Simulation summary

r2SCAN meta-GGA gives a (10-1)-oriented surface of monoclinic Cu2O(SO4) (copper oxysulfate) [C2/m] (top layer O, then O and Cu, from the bulk band edges) a surface ionization energy of 7.17 eV.
r2SCAN meta-GGA predicts that a (0001)-oriented surface of cadmium metagermanate ilmenite [R-3] (top layer Cd, then 3 O, from the bulk band edges) has a surface ionization energy of 5.79 eV.
DFT-LDA gives a two-dimensional (2D) nanosheet of rhombohedral InSbGeTe4 [R3m] (2 layers) (remark: doubtful) a surface ionization energy of 5.43 eV.
r2SCAN meta-GGA predicts that a (101)-oriented surface of tetragonal La2PtO2 [I4/mmm] (top layer La, then O, from the bulk band edges) has a surface ionization energy of 2.73 eV.
r²SCAN+rVV10 gives the (0001) surface of Ba3Bi2Te2S4 [R-3m] a surface ionization energy of 6.13 eV.
r²SCAN+rVV10 gives a (103)-oriented surface of tetragonal Ag3InGa2Se6 [I-4] (top layer 3 Ag, then 2 Se, from the bulk band edges) a surface ionization energy of 5.53 eV.
r2SCAN meta-GGA predicts that a (0001)-oriented surface of hexagonal CsDyO2 [P63/mmc] (remark: 4f levels left out) has a surface ionization energy of 2.09 eV.
r2SCAN meta-GGA gives the (001) surface of ScVPt2Sn2 [Pmn21] (ending in Pt over ScVSn2, from the bulk band edges) a surface ionization energy of 4.23 eV.